[r2SCAN] Co2Pt3Ti4 (#164): E_above_hull = 75 meV atom⁻¹, atomization energy per atom = 5.71 eV per atom, DOS at EF = 0.50 per eV per atom, unrenormalized Sommerfeld coefficient γ0 = 10.62 mJ/(mol K²), theoretical density = 11.12 g/cc, formation energy with SOC = -0.684 eV per atom
[r2SCAN] BaGe2Pt2 (#63): E_above_hull = 20 meV atom⁻¹, atomization energy per atom = 5.06 eV per atom, DOS at EF = 0.27 per eV per atom, unrenormalized Sommerfeld coefficient γ0 = 3.15 mJ/(mol K²), theoretical density = 9.65 g/cc, formation energy with SOC = -0.806 eV per atom
[r2SCAN] Al8Fe4Ti (#139): E_above_hull = 0.0 meV atom⁻¹, atomization energy per atom = 4.32 eV per atom, DOS at EF = 0.40 per eV per atom, unrenormalized Sommerfeld coefficient γ0 = 12.1 mJ/(mol K²), theoretical density = 4.49 g/cc
[r2SCAN] CoAuAl2 (P4/mmm): E_above_hull = 60 meV atom⁻¹, atomization energy per atom = 4.25 eV per atom, DOS at EF = 0.17 per eV per atom, unrenormalized Sommerfeld coefficient γ0 = 1.64 mJ/(mol K²), theoretical density = 9.37 g/cc, formation energy with SOC = -0.428 eV per atom
[r2SCAN+rVV10] Ba2Pd2Bi (Immm): E_above_hull = 78 meV atom⁻¹, atomization energy per atom = 3.95 eV per atom, DOS at EF = 0.46 per eV per atom, unrenormalized Sommerfeld coefficient γ0 = 5.45 mJ/(mol K²), theoretical density = 8.20 g/cc, formation energy with SOC = -0.760 eV per atom
[r2SCAN] Mg6ZnBi (Amm2): E_above_hull = 125 meV atom⁻¹, atomization energy per atom = 1.76 eV per atom, DOS at EF = 0.40 per eV per atom, unrenormalized Sommerfeld coefficient γ0 = 7.60 mJ/(mol K²), theoretical density = 3.91 g/cc, formation energy with SOC = 0.002 eV per atom
[r2SCAN] As2HfSc (#141): E_above_hull = 14 meV atom⁻¹, atomization energy per atom = 5.40 eV per atom, DOS at EF = 0.38 per eV per atom, unrenormalized Sommerfeld coefficient γ0 = 3.56 mJ/(mol K²), theoretical density = 7.76 g/cc, formation energy with SOC = -1.369 eV per atom
[r2SCAN] Fe9ScTi2 (#166): E_above_hull = 34 meV atom⁻¹, atomization energy per atom = 4.74 eV per atom, DOS at EF = 0.40 per eV per atom, unrenormalized Sommerfeld coefficient γ0 = 11.3 mJ/(mol K²), theoretical density = 6.60 g/cc
[r2SCAN] AuGa3Sr (#107): E_above_hull = 6 meV atom⁻¹, atomization energy per atom = 3.33 eV per atom, DOS at EF = 0.33 per eV per atom, unrenormalized Sommerfeld coefficient γ0 = 3.95 mJ/(mol K²), theoretical density = 7.78 g/cc, formation energy with SOC = -0.598 eV per atom
[r2SCAN] As2CaCr (#166): E_above_hull = 77 meV atom⁻¹, atomization energy per atom = 3.60 eV per atom, DOS at EF = 0.39 per eV per atom, unrenormalized Sommerfeld coefficient γ0 = 3.68 mJ/(mol K²), theoretical density = 4.86 g/cc
[r2SCAN] AlInSc2 (#123): E_above_hull = 9 meV atom⁻¹, atomization energy per atom = 4.02 eV per atom, DOS at EF = 0.54 per eV per atom, unrenormalized Sommerfeld coefficient γ0 = 5.12 mJ/(mol K²), theoretical density = 4.62 g/cc
[r2SCAN] Al4HfLaNi2 (#38): E_above_hull = 112 meV atom⁻¹, atomization energy per atom = 4.77 eV per atom, DOS at EF = 0.40 per eV per atom, unrenormalized Sommerfeld coefficient γ0 = 7.60 mJ/(mol K²), theoretical density = 6.50 g/cc, formation energy with SOC = -0.525 eV per atom